DFT results

r2SCAN+rVV10 predicts that the (010) surface of C6H2Cl4InN2S4 (space group Cmcm) (ending in 2 N over 4 S and 2 Cl, from the bulk band edges) has a surface electron affinity of 5.0 eV.

HSE gives intermetallic V2Fe5 (space group I4/mmm, No. 139) a calculated band gap of 0.0 eV.

r²SCAN predicts that calcium hafnium nitride (CaHfN2) (space group I4_1/amd, No. 141) has a density of 7.95 g/cm³, an energy above competing phases of 114 meV/atom and a cohesive energy of 6.21 eV/atom.

r2SCAN+U shifted to the HSE06 gap predicts that strontium gadolinium cobalt oxide (SrGd2Co2O7) (space group P2_1, No. 4) has a refractive index at 589 nm (along c) of 2.61, a refractive index at 589 nm (along b) of 3.95 and a refractive index at 589 nm (along a) of 3.95.

r²SCAN gives titanium tungsten phosphide (TiWP) (space group P-62m, No. 189) a shear modulus of 123 GPa, a Young's modulus of 314 GPa, a Poisson ratio of 0.28, a density of 10.2 g/cm³, a hydrostatic bulk modulus of 234 GPa and a universal anisotropy index of 0.08.

r²SCAN gives BaScS2F (space group P4/mmm, No. 123) a rms displacement at 298 K (F, c) of 0.072 Å and a rms displacement at 298 K (F, perpendicular to c) of 0.149 Å.

HSE06 with spin–orbit coupling predicts that holes in calcium squarate (space group I4_1/amd, No. 141) (remark: The holes are so heavy that they may hop rather than move in bands, which the calculation assumes) has a Seebeck coefficient at 300 K (doping 1e+18 per cm³) of 783 μV/K, a Seebeck coefficient at 300 K (doping 1e+19 per cm³) of 585 μV/K, a Seebeck coefficient at 300 K (doping 1e+20 per cm³) of 386 μV/K and a Seebeck coefficient at 300 K (doping 1e+21 per cm³) of 189 μV/K.

r²SCAN gives the (110) facet of intermetallic Co3CuAl4 (space group P4/mmm, No. 123) (10.0 Å film) a work function of 4.9 eV.

r2SCAN with HSE06 band edges gives a Pb_Bi center in DyBi2O4I (space group P4/mmm, No. 123) (in the growth that favours it most) a formation energy with Fermi level at valence band top (charge 0) of 0.94 eV and a formation energy with Fermi level at valence band top (charge -1) of 1.34 eV.

GGA-PBEsol predicts that cubic Laves phase LaMg2 has a shear modulus of 19 GPa and a Young's modulus of 49 GPa.

DFT-LDA predicts that a neutral Sn vacancy (site 1 of 4) in Sn4Ge4SeTe7 (space group P1) (32-atom cell, from the pure elements) (remark: doubtful: it includes the strain energy of another functional's geometry) has a defect formation energy of 1.3 eV.

r²SCAN gives Ca2IrZn6 (space group P-3m1) a phonon-limited resistivity at 300 K of 20 μΩ cm.

r2SCAN with HSE06's shift gives melt-quenched amorphous In0.2As0.09Te0.71 (remark: a learned potential made the glass; this method failed a lab check: Tauc gap, between like materials) a calculated Tauc gap of 0.762 eV.

r²SCAN gives intermetallic Ba5Pt2Au2 (space group Cmce, No. 64) a net moment of 0.0 μB/atom.

r2SCAN+rVV10 gives the (001) facet of hafnium telluride (HfTe4) (space group P2_1/m, No. 11) a surface ionization energy of 4.6 eV.

r2SCAN shifted to the HSE06 gap predicts that Mg4B6O12Se (space group I-43m, No. 217) has a refractive index at long wavelengths of 1.70, an electronic permittivity of 2.89, a refractive index at 589 nm of 1.72, a Abbe number of 60, an onset of direct absorption at 1 per μm of 6.84 eV and a calculated onset above band gap of 0.01 eV.